Q: What does r2SCAN+U give for BaLaMnO₄ (space group Pnma)?
A: The shortest Mn–O bond length is 1.87 Å, the shortest La–O bond length is 2.42 Å and the shortest Ba–O bond length is 2.70 Å.

Q: What does r2SCAN+rVV10 give for AsS2 (space group C2/m)?
A: The nearest-neighbour spacing d(S–S) is 2.06 Å and the shortest As–S bond length is 2.25 Å.

Task: estimate the r2SCAN+rVV10 result for Cs₃MgCd₂Cl₉ (space group P3̄m1).
Answer: shortest Mg–Cl bond length 2.51 Å, shortest Cd–Cl bond length 2.61 Å and shortest Cs–Cl bond length 3.64 Å

Task: estimate the r2SCAN meta-GGA result for Y₁₂Co₅Ga (space group Immm).
Answer: nearest-neighbour spacing d(Co–Co) 2.15 Å, shortest Y–Co bond length 2.80 Å and shortest Y–Ga bond length 3.32 Å

Task: estimate the r2SCAN+rVV10 result for HgCl2 (space group Pnma).
Answer: shortest Hg–Cl bond length 2.31 Å

Task: estimate the r2SCAN+rVV10 result for C₁₆H₁₃NO₅S₂Se (space group P2₁).
Answer: shortest H–O bond length 1.01 Å, shortest C–H bond length 1.08 Å, nearest-neighbour spacing d(C–C) 1.35 Å, shortest C–N bond length 1.36 Å, shortest C–O bond length 1.36 Å and shortest O–S bond length 1.45 Å

Task: estimate the r2SCAN meta-GGA result for Cs₃K₂OsO₆ (space group C2/m).
Answer: shortest Os–O bond length 1.90 Å, shortest K–O bond length 2.73 Å and shortest Cs–O bond length 2.83 Å

Task: estimate the r2SCAN meta-GGA result for Ra₂PmSbO₆ (space group Fm3̄m).
Answer: shortest Sb–O bond length 2.00 Å, shortest Pm–O bond length 2.32 Å and shortest Ra–O bond length 3.06 Å

Q: What does r2SCAN meta-GGA give for Sc2AgSn4 (space group I4/mmm)?
A: The shortest Ag–Sn bond length is 3.08 Å and the shortest Sc–Sn bond length is 3.08 Å.

Q: What does r2SCAN+rVV10 give for Sb₈Se₃S₉ (space group P1̄)?
A: The shortest Sb–S bond length is 2.46 Å and the shortest Sb–Se bond length is 2.60 Å.

Q: What does r2SCAN meta-GGA give for Fe₁₄NiIr (space group Cmmm)?
A: The nearest-neighbour spacing d(Fe–Fe) is 2.44 Å, the shortest Fe–Ir bond length is 2.50 Å and the shortest Fe–Ni bond length is 2.50 Å.

Task: estimate the r2SCAN meta-GGA result for Sr2PdTeO6 (space group C2/m).
Answer: shortest Te–O bond length 1.90 Å, shortest Pd–O bond length 2.02 Å and shortest Sr–O bond length 2.45 Å

Q: What does r2SCAN meta-GGA give for LaZn₃P₃ (space group Pnma)?
A: The shortest Zn–P bond length is 2.37 Å and the shortest La–P bond length is 2.99 Å.

Task: estimate the r2SCAN meta-GGA result for BaRhIrO6 (space group P312).
Answer: shortest Ir–O bond length 1.93 Å, shortest Rh–O bond length 1.96 Å and shortest Ba–O bond length 2.69 Å

Task: estimate the r2SCAN meta-GGA result for Sc₂MnAuC (space group P4/mmm).
Answer: shortest Mn–C bond length 1.95 Å, shortest Sc–C bond length 2.26 Å and shortest Sc–Au bond length 2.99 Å

Task: estimate the r2SCAN meta-GGA result for CaNiAu (space group Imma).
Answer: nearest-neighbour spacing d(Ni–Ni) 2.61 Å, shortest Ni–Au bond length 2.65 Å and shortest Ca–Ni bond length 2.98 Å

Task: estimate the r2SCAN+U result for Lu₂V₂O₇ (space group P1).
Answer: shortest V–O bond length 1.66 Å and shortest Lu–O bond length 2.12 Å

Q: What does r2SCAN+U give for Sr₃Fe₂VO₉ (space group P3̄m1)?
A: The shortest V–O bond length is 1.88 Å, the shortest Fe–O bond length is 1.92 Å and the shortest Sr–O bond length is 2.73 Å.

Q: What does r2SCAN meta-GGA give for La6CoIn2Ga (space group R-3)?
A: The shortest Co–In bond length is 2.75 Å, the shortest La–Co bond length is 3.01 Å and the shortest La–Ga bond length is 3.15 Å.

Task: estimate the r2SCAN+rVV10 result for Tl₃PmEr₂Se₆ (space group C2/m).
Answer: shortest Er–Se bond length 2.84 Å, shortest Pm–Se bond length 2.92 Å and shortest Tl–Se bond length 3.25 Å

Task: estimate the r2SCAN meta-GGA result for PdPtS₂ (space group Pmna).
Answer: shortest Pt–S bond length 2.32 Å and shortest Pd–S bond length 2.33 Å

Task: estimate the r2SCAN meta-GGA result for ZnTaO₃ (space group P1̄).
Answer: shortest Ta–O bond length 1.86 Å and shortest Zn–O bond length 1.98 Å

Q: What does r2SCAN meta-GGA give for Y₂CuSn₂ (space group C2/m)?
A: The shortest Cu–Sn bond length is 2.60 Å and the shortest Y–Sn bond length is 3.09 Å.

Q: What does r2SCAN+rVV10 give for CuC₁₀N₃H₉Cl₂ (space group C2)?
A: The shortest N–H bond length is 1.02 Å, the shortest C–H bond length is 1.08 Å, the shortest C–N bond length is 1.34 Å, the shortest Cu–N bond length is 1.95 Å and the shortest Cu–Cl bond length is 2.24 Å.

Task: estimate the r2SCAN+U result for SnVSbO₆ (space group P3̄1c).
Answer: shortest Sb–O bond length 1.99 Å, shortest V–O bond length 2.01 Å and shortest Sn–O bond length 2.09 Å

Q: What does r2SCAN meta-GGA give for K₂PbF₆ (potassium hexafluoroplumbate) (space group P3̄m1)?
A: The shortest Pb–F bond length is 2.07 Å and the shortest K–F bond length is 2.75 Å.

Q: What does r2SCAN meta-GGA give for ScMg₂Ru (space group P4mm)?
A: The shortest Sc–Ru bond length is 2.68 Å, the shortest Mg–Ru bond length is 2.76 Å and the nearest-neighbour spacing d(Mg–Mg) is 3.10 Å.

Q: What does r2SCAN meta-GGA give for Mg₈PdZn₂ (space group C2/m)?
A: The shortest Mg–Pd bond length is 2.70 Å and the shortest Mg–Zn bond length is 2.75 Å.

Q: What does r2SCAN+U+rVV10 give for FeHfBr₆ (space group C2/c)?
A: The shortest Hf–Br bond length is 2.60 Å and the shortest Fe–Br bond length is 2.63 Å.

Q: What does r2SCAN meta-GGA give for Sm₂InGe₂ (space group P4/mbm)?
A: The nearest-neighbour spacing d(Ge–Ge) is 2.51 Å, the shortest In–Ge bond length is 2.98 Å and the shortest Sm–Ge bond length is 3.02 Å.

Task: estimate the r2SCAN meta-GGA result for CaLa3Rh2Si6 (space group P6/mmm).
Answer: nearest-neighbour spacing d(Si–Si) 2.38 Å, shortest Rh–Si bond length 2.39 Å, shortest Ca–Si bond length 3.22 Å and shortest La–Rh bond length 3.23 Å

Task: estimate the r2SCAN+U+rVV10 result for TiICl₂ (space group P1̄).
Answer: shortest Ti–Cl bond length 2.38 Å and shortest Ti–I bond length 2.79 Å